Calculated properties

DFT-PBE run on hexagonal LiZnSb [No. 186] finished: volume of the conventional unit cell = 124.7 Å³, number of formula units Z = 2, volume per atom = 20.78 Å³
optPBE-vdW run on Si5C2Ge3 [No. 160] finished: cell volume V (hexagonal axes) = 515.0 Å³, number of formula units Z = 3